* Mg₃In₂Bi [P4/mmm, No. 123]: r2SCAN meta-GGA density of states at the Fermi energy including spin-orbit interaction 0.40 per eV per atom